With DFT (PBEsol), we obtain for the Ag-Cu compound AgCu7 (P4/mmm, #123) a conventional cell volume (Z = 1) of 96.22 Å³.
Calculations on SnZn3Te4 (tin zinc telluride) (P-43m, #215) with HSE06 hybrid DFT yield a volume of the unit cell of 264.4 Å³ and a number of formula units Z of 1.
With r2SCAN+U, we obtain for RbCrCl3 (rubidium chromium chloride) (P4/mbm, #127) a cell volume V (Z = 2) of 254.9 Å³ and a volume per atom of 25.49 Å³.
Calculations on CdPbO3 (cadmium lead oxide) (R32, #155) with SevenNet-l3i5 (machine-learned potential) yield a cell volume V (hexagonal axes) of 438.9 Å³ and a number of formula units Z of 6.
With PET-OMat-S (machine-learned potential), we obtain for zinc gallium oxide spinel a cell volume (Z = 8) of 606.3 Å³.
With r2SCAN meta-GGA, we obtain for Cr3Si-type Nb3Rh a volume of the conventional unit cell of 136.3 Å³, a number of atoms in the cell of 8 and a volume per atom of 17.04 Å³.
Calculations on YSc3B4O12 (R32, #155) with DFT (PBEsol) yield a cell volume V (hexagonal axes, Z = 3) of 643.8 Å³ and a volume per atom of 10.73 Å³.
Calculations on Ca4SiP4 (P-43n) with r2SCAN meta-GGA yield a unit cell volume of 1668 Å³, a number of atoms in the cell of 72 and a volume per atom of 23.16 Å³.
Calculations on VMoSn3Te10 (vanadium molybdenum tin telluride) (Cm, #8) with MACE-MPA-0 (machine-learned potential) yield a volume of the conventional unit cell of 900.5 Å³ and a number of formula units Z of 2.
With DFT-LDA, we obtain for half-Heusler LiAlSn a unit-cell volume (12 atoms) of 252.2 Å³.
Calculations on Na3Co4Ge4 (I-43m) with DFT (PBE) yield a conventional cell volume (22 atoms) of 376.4 Å³.
Calculations on Zr2Pd3Cd (P4mm) with r2SCAN meta-GGA yield a unit cell volume (Z = 1) of 108.4 Å³ and a volume per atom of 18.06 Å³.
With MACE-MPA-0 (machine-learned potential), we obtain for alpha-ditantalum carbide (P-3m1, #164) a cell volume of 41.46 Å³ and a number of formula units Z of 1.
With r2SCAN meta-GGA, we obtain for Ga7PAs2Sb4 (R3m) a unit cell volume (hexagonal axes) of 1087 Å³ and a number of atoms in the cell of 42.
With PET-OMAD-S (machine-learned potential), we obtain for Zr3NbC4 (zirconium niobium carbide) (Cmmm, #65) a unit cell volume of 195.6 Å³ and a number of atoms in the cell of 16.
Calculations on HfNb5N6 (R32) with r2SCAN meta-GGA yield a unit-cell volume (hexagonal axes) of 388.3 Å³ and a number of formula units Z of 3.
With DFT-LDA, we obtain for SnGe7C4 (Cm) a cell volume V of 367.3 Å³, a number of atoms in the cell of 24 and a volume per atom of 15.30 Å³.
With r2SCAN meta-GGA, we obtain for the Zr-Ni compound ZrNi4 (Imma, #74) a volume of the conventional unit cell (Z = 4) of 249.0 Å³.
With r2SCAN meta-GGA, we obtain for the Ti-Mo-Co-Pt compound TiMoCo5Pt (Pmm2, #25) a unit cell volume (Z = 1) of 94.74 Å³ and a volume per atom of 11.84 Å³.
Calculations on LiRaAl4O6N (P63mc, #186) with r2SCAN meta-GGA yield a unit cell volume (26 atoms) of 316.7 Å³.
Calculations on HgGa4As4Se (R3m, #160) with DFT (PBEsol) yield a volume of the conventional unit cell (hexagonal axes) of 712.5 Å³ and a number of formula units Z of 3.
With HSE06 hybrid DFT, we obtain for K2SeSO5 (P1, #1) a unit cell volume of 177.1 Å³, a number of atoms in the cell of 9 and a volume per atom of 19.68 Å³.
With WC, we obtain for Ga2AlBN2As2 (P3m1, #156) a cell volume of 117.6 Å³ and a number of atoms in the cell of 8.
With DFT (PBEsol), we obtain for NaCuMgSnSe4 (I-4) a unit cell volume (Z = 2) of 420.6 Å³.